r2SCAN predicts that a 2D slab of ordered Hf<sub>0.5</sub>Zr<sub>0.5</sub>SSe (+1.5% in-plane biaxial strain) has an IP of 6.3 eV.